Simulation summary

LaPd3(111)/Li2PdO2(011) junction / r2SCAN+rVV10 (remark: this method failed a lab check: work of separation) / work of separation per unit area 1.28 J m-2
Mg2Pt4In3 (Cmce) / DFT (r2SCAN) / volume per atom 19 Å³/atom
Ge4SnS3Se2 (Imm2, orthorhombic) / DFT (PBEsol) / min. optical phonon freq. at Γ (imag. as negative) -66.04 cm-1
PdTbAs (Pnma, orthorhombic) / DFT (r2SCAN) / formation energy -1.3 eV per atom
C6H17SbN2O5 (P-1, triclinic) / rVV10 / min. optical phonon freq. at Γ (imag. as negative) 33.97 cm-1
CdMg3O4 (Pmmm, orthorhombic), at T = 300 K / DFT (r2SCAN) / frequency at 50% cumulative lattice thermal conductivity 86 cm-1 / frequency at 90% cumulative lattice thermal conductivity 327 cm-1
AlLi2K3F9 (P-3m1, trigonal) / DFT (r2SCAN) / mean Bader basin volume V_Bader of K 16.5 Å3 / mean Bader basin volume V_Bader of Li 3.0 Å3 / mean Bader basin volume V_Bader of Al 3.0 Å3 / mean Bader basin volume V_Bader of F 13.6 Å3
Pb0.743Sn0.257Te (Fm-3m, cubic), random alloy / r2SCAN+rVV10 / mixing energy per atom (ΔE_mix) 3.3 meV atom⁻¹ / interaction parameter Ω 0.034 eV per shared site / calculated density 7.72 g/cm^3 / excess volume relative to Vegard's law 0.1 %
Ag2TeS3 (Cc, monoclinic), Sb substitutional on Te (Sb_Te), growth conditions giving the lowest defect formation energy / r2SCAN with HSE06 band edges / defect formation energy at the valence band maximum (q = +2) 0.79 eV / defect formation energy at the valence band maximum (q = +1) 0.48 eV / defect formation energy at the valence band maximum (q = 0) 1.18 eV / defect formation energy at the valence band maximum (q = -1) 1.27 eV
ScBa4O4 (I4/m, tetragonal), (310) facet / DFT (PBEsol) / surface energy γ 0.4 J m-2
PtZn2O4 (P2/c, monoclinic) / DFT (r2SCAN) / volume per atom 11 Å³/atom
VTiCrS4 (Cm, monoclinic) / DFT (r2SCAN) / me* 2.30 m_e
Cmc21 Y3GaO6(110) on P21 Te2O5(001) / r2SCAN+rVV10 / work of separation per unit area 1.41 J m-2 / shortest nearest-neighbor distance across the interface 2.04 Å / interface dipole Δ -1.67 eV
Co4FeMn3 (P4/mmm, tetragonal), (101) facet, terminated by a half-occupied layer of Fe, with Co beneath / DFT (r2SCAN) / displacement of surface iron atoms away from the middle of the slab -0.06 Å
Al2CaBa2As4 (C2/m, monoclinic), La substitutional on Ba (La_Ba) / r2SCAN+rVV10 with HSE06 band edges / (+/0) charge transition level above the VBM 0.82 eV / (+/0) charge transition level below the CBM 0.02 eV
Cm2PoS2 (P-3m1, trigonal) / hybrid DFT (HSE06) / theoretical E_gap 2.3 eV
Rh2NiCaB (P4/mmm, tetragonal) / DFT (r2SCAN) / total magnetic moment per atom 0.1 μB per atom
PtSi3P2 (P1, triclinic), (014) facet, terminated by Si0.5P0.5 (out of PtSi3P2), with PtSi3P2 beneath, from the bulk band edges / hybrid DFT (HSE06) / E_vac − E_VBM 5.7 eV
LaPt2Al (Pnma) / DFT (r2SCAN) / ε″ (interband, 0.5 eV) 55 / ε″ (interband, 0.75 eV) 43 / ε″ (interband, 1 eV) 33 / ε″ (interband, 1.25 eV) 24 / ε″ (interband, 1.5 eV) 24 / ε″ (interband, 2 eV) 22
BaB2S4 (Cc, monoclinic), holes / HSE06+SOC / maximum PF/τ at 300 K 15 ×10¹⁰ W/(m K² s) / maximum PF/τ at 600 K 22 ×10¹⁰ W/(m K² s) / maximum PF/τ at 900 K 22 ×10¹⁰ W/(m K² s)
RbTaOI3Br (P1) / rVV10 / bulk modulus K 21 GPa
Al5Ag4CuSr2 (Amm2, orthorhombic) / DFT (r2SCAN) / reflectance at a wavelength of 450 nm 58 % / reflectance at a wavelength of 550 nm 60 % / reflectance at a wavelength of 633 nm 60 % / reflectance at a wavelength of 650 nm 60 %
Mo2Sc (Fd-3m, cubic) / DFT (r2SCAN) / total magnetic moment per atom 0.0 μB per atom
Nb2GeC MAX phase (P63/mmc) / hybrid DFT (HSE06) / formation energy -0.7 eV per atom